Calculated properties

Crystal  Symmetry  Functional  Computed minimum direct band gap [eV]
KCmTe2  R-3m  r2SCAN+rVV10  1.67